DFT results

With r2SCAN+U, we obtain for Ba5Sm8Mn4O21 [I4/m] an average phonon frequency of the Ba atoms of 92 1/cm, an average phonon frequency of the Sm atoms of 150 1/cm, an average phonon frequency of the Mn atoms of 221 1/cm and an average phonon frequency of the O atoms of 349 1/cm.